Calculated properties

Formula, Space group, Method, Remark, Result
LuNi9Hg2, "P4/mbm, No. 127", PBE, another spin order may be lower, net moment per formula unit 3.2 μB
Ir2Ge3, "R-3c, No. 167", r2SCAN, -, total magnetic moment per formula unit 0.00 Bohr magnetons
jamesonite Pb4FeSb6S14, -, PBE0, in its own antiferromagnetic order, total magnetic moment per formula unit 0.00 Bohr magnetons
K2NaAlP2, Ibam, vdW-DF3-opt2, -, total spin moment per formula unit 0.00 μB
cubic nickel chromite, -, PBE, -, total magnetic moment 4.00 μB per formula unit
CoAl2, I4/mmm, r2SCAN, -, total magnetic moment 0.00 μB per formula unit
vanadium diselenide, "R3m, No. 160", optB88-vdW, other calculations of this phase find no net moment, total magnetic moment 0.8 μB/formula unit
CsPdPb, F-43m, r2SCAN, -, net moment per formula unit 0.00 μB
Na3CrCl6, P-31c, PBE0, -, total magnetic moment per formula unit 3.0 μB
TaNbCrFe, "P4mm, No. 99", r2SCAN, -, total spin moment 1.05 μB per formula unit
patronite VS4, C2/c, r2SCAN+rVV10, -, magnetic moment 0.00 μB per formula unit
Cs2BiCl6, Fm-3m, r2SCAN+U, -, net magnetic moment 0.00 μB/formula unit
aluminum antimonate, "P2/c, No. 13", r2SCAN+rVV10, -, magnetic moment 0.00 μB/formula unit
Cd2Mn2SSe3, "P1, No. 1", AK13, -, magnetic moment 0.00 μB/formula unit
CaHgCl4, "P4/nbm, No. 125", r2SCAN+rVV10, -, net moment 0.00 μB/formula unit
Hf6RhGa2, "P-62m, No. 189", r2SCAN, -, total spin moment 0.00 μB/formula unit
Y3AlO6, "R-3, No. 148", r2SCAN, -, total magnetic moment per formula unit 0.00 Bohr magnetons
Ca2CuO2Br2, "I4/mmm, No. 139", r2SCAN+rVV10, -, total magnetic moment per formula unit 0.00 Bohr magnetons
MgZnS2, "P-4m2, No. 115", r2SCAN+rVV10, -, magnetic moment per formula unit 0.00 μB
Na2Mg6O7, R-3m, r2SCAN, -, magnetic moment per formula unit 0.00 μB
sodium lanthanum titanate, "R32, No. 155", r2SCAN, -, net moment per formula unit 0.00 μB
NaFeO6Cl, P312, TASK, another spin order may be lower, net magnetic moment 2.00 μB per formula unit
RbNpV2O8, C2/m, r2SCAN, -, total spin moment 2.00 μB per formula unit
BaCI, "P2_1/c, No. 14", rev-vdW-DF2, -, net magnetic moment 0.00 μB/formula unit
Rb2LiGaF6, "P4/mmm, No. 123", r2SCAN, -, magnetic moment per formula unit 0.00 μB
AuPbSb, "P6_3mc, No. 186", r2SCAN+rVV10, -, total magnetic moment per formula unit 0.00 μB
YNi5, "P6/mmm, No. 191", WC, doubtful: the smearing may have much effect on the result, total magnetic moment per formula unit 0.77 μB
Mn6RuPtN2, "P4/mmm, No. 123", PBEsol, doubtful; another spin order may be lower, net magnetic moment 10.27 μB per formula unit
RbCrTiV2O8, Cm, r2SCAN+U, the magnetic order is undecided, total spin moment 5.00 μB per formula unit
Hf4NiIr3, Amm2, r2SCAN, -, total magnetic moment 0.00 μB per formula unit
CsYCoCl6, "C2, No. 5", r2SCAN+U+rVV10, -, total magnetic moment 3.00 μB/formula unit
Sc2NbFe9, "R-3m, No. 166", r2SCAN, -, total magnetic moment 18.0 μB/formula unit